First-principles data

* tetragonal CrRuPd$_6$ intermetallic (P4/mmm, no. 123): PET-OMat-S (machine-learned potential) unit-cell volume 118.7 Å³, number of formula units Z 1
* hexagonal gallium aluminum phosphide GaAl$_2$P$_3$ (P6$_3$mc, no. 186): HSE06 hybrid DFT unit-cell volume (12 atoms) 245.2 Å³